Task: estimate the r2SCAN meta-GGA result for tetragonal In$_3$GaAl$_4$As$_8$ (P$\bar{4}$2m).
Answer: magnetic moment 0.00 μB/formula unit

Q: What does r2SCAN meta-GGA give for tetragonal RhTa$_2$O$_6$ (P4$_2$/mnm)?
A: The magnetic moment is 0.00 μB/formula unit.

Task: estimate the PBE+D3(BJ) result for TiVS4 (P-3m1) (remark: another spin order may be lower).
Answer: magnetic moment 0.64 μB/formula unit

Task: estimate the r2SCAN meta-GGA result for SrMn4CrO7 (Cmc21) (remark: another spin order may be lower).
Answer: magnetic moment 2.18 μB/formula unit